DFT results

We ran HSE on AgCu$_2$InSe$_4$Ti [P$\bar{4}$2m] and found that its unit cell volume is 234.2 Å³ and its number of formula units Z is 1. We ran GGA-PBEsol on AlGaInN$_4$Y [Pm] and found that its conventional cell volume (Z = 1) is 107.4 Å³. We ran PET-OMat-S+D3(BJ) (machine-learned potential) on Ag4Na4SeSTe2 [I4mm] and found that its unit-cell volume is 532.9 Å³ and its number of formula units Z is 2. When TlNiCl3 [Pm-3m] is calculated with HSE06+D3, the unit-cell volume is 111.6 Å³ and the number of atoms in the cell is 5. When NiOSr$_3$ [Pm$\bar{3}$m] is calculated with vdW-DF2, the unit cell volume is 136.8 Å³, the number of formula units Z is 1 and the volume per atom is 27.35 Å³. We ran GGA-PBEsol on CsH$_2$KPd [I4mm] and found that its unit cell volume is 232.5 Å³ and its number of formula units Z is 2. We ran r2SCAN+rVV10 on YBiSnO6 [P21/c] and found that its unit-cell volume is 465.8 Å³ and its number of formula units Z is 4. When YScCu2 [Fm-3m] is calculated with GGA-PBEsol, the unit cell volume is 293.5 Å³ and the number of formula units Z is 4. We ran r²SCAN on Al$_3$Au$_7$ [C2/m] and found that its unit-cell volume (Z = 2) is 345.1 Å³ and its volume per atom is 17.25 Å³. We ran GGA-PBEsol on Ra2LaSbO6 [R-3] and found that its volume of the conventional unit cell (hexagonal axes) is 492.2 Å³ and its number of formula units Z is 3. We ran OFR2 on CdCr$_2$Se$_4$ spinel and found that its unit-cell volume (56 atoms) is 1228 Å³ and its volume per atom is 21.93 Å³. We ran GGA-PBEsol on CCd$_2$PY [P4mm] and found that its volume of the unit cell is 96.84 Å³ and its number of formula units Z is 1.